[r2SCAN+U] NbNi4Cu3O12 (space group Im-3): Cu 3d partial density of states at the Fermi level per eV per Cu atom = 0.090, Ni 3d partial density of states at the Fermi level per eV per Ni atom = 0.25, Nb 4d partial density of states at the Fermi level per eV per Nb atom = 0.030, O 2p partial density of states at the Fermi level per eV per O atom = 0.21
[hybrid DFT (HSE06)] AlGaY2C (space group P4/mmm): K0 = 98 GPa